DFT results

OFR2 predicts that ScIr2Ga2 (space group I4/mmm) (in the LaIr2Ga2 lattice) has a density of states within about 0.2 eV of the Fermi level of 0.503 states/eV per atom.

PBEsol predicts that SrCdSi (space group P6_3/mmc) (in the SrZnSi lattice) has a density of states within about 0.2 eV of the Fermi level of 0.344 states/eV per atom.